r2SCAN+rVV10 run on KSb4F13 (I4/m) finished: electron mass (in the ab plane) = 2.6 m_e, electron mass (along c) = 1.0 m_e